Computed values

Formula	Space group	Method	Result
GaAuGeTe3Se	P1	MACE-MPA-0 (machine-learned potential)	cell volume (Z = 1) 213.8 Å³
Sn2S2SeTe	P3m1	r²SCAN+rVV10	cell volume (6 atoms) 155.7 Å³
Ga2B2As3Sb	R3m	MACE-MPA-0 (machine-learned potential)	cell volume (hexagonal axes) 476.9 Å³; number of atoms in the cell 24; volume per atom 19.87 Å³
PbCdSSe	R3m	LDA	cell volume (hexagonal axes, 24 atoms) 712.0 Å³; volume per atom 29.67 Å³